Computed values

Compound; Symmetry; Theory; SOC-induced valence-band spin splitting [meV]; α (VB spin splitting) [eV Å]; CB spin splitting [meV]; Conduction band spin splitting parameter α_c [eV Å]
orthorhombic RbTl₂CdF₅; Immm; r²SCAN + spin-orbit coupling; 0.00; 0.00; 0.00; 0.00